Computed values

## Fr2Cs3RbH6 (Cm)
r²SCAN+D3(BJ)-ATM+SOC results
unit cell volume: 751.5 Å³
number of atoms in the cell: 24

## tungsten phosphide WP (I4$_{1}$md)
DFT-r2SCAN results
volume of the unit cell: 116.2 Å³
number of formula units Z: 4

## aluminum gallium nitride Al$_{5}$GaN$_{6}$ (P31m)
PET-OMat-S (machine-learned potential) results
volume of the conventional unit cell (Z = 1): 129.8 Å³

## K3Bi3MnSe8 (R-3m)
r²SCAN+rVV10 results
unit cell volume (hexagonal axes, Z = 3): 1372 Å³

## C54 RuAl$_{2}$
TM results
unit-cell volume (24 atoms): 328.0 Å³
volume per atom: 13.67 Å³

## intermetallic La$_{2}$LuY$_{3}$Bi$_{6}$ (C2/m)
SOGGA results
cell volume V: 751.9 Å³
number of atoms in the cell: 24

## Cl2 Se2 Ti1 (P$\bar{1}$)
rVV10 results
unit cell volume (10 atoms): 236.9 Å³

## sodium manganese antimonide NaMnSb (P4/nmm)
DFT-r2SCAN results
volume of the unit cell: 148.3 Å³
number of atoms in the cell: 6

## Ag1 Ge16 O48 Sn7 (C2)
DFT-r2SCAN results
volume of the conventional unit cell: 1907 Å³
number of atoms in the cell: 144

## layered perovskite Sr$_{2}$RuO$_{4}$ (I4/mmm)
DFT-r2SCAN results
cell volume: 190.7 Å³
number of formula units Z: 2

## hafnium aluminum boride Hf$_{3}$Al$_{4}$B$_{2}$ (R32)
DFT-HSE06 results
cell volume V (hexagonal axes): 410.0 Å³
number of atoms in the cell: 27
volume per atom: 15.18 Å³

## cubic perovskite CsCaCl$_{3}$
PET-MAD-S 1.6 (machine-learned potential) results
unit cell volume (5 atoms): 158.0 Å³
volume per atom: 31.60 Å³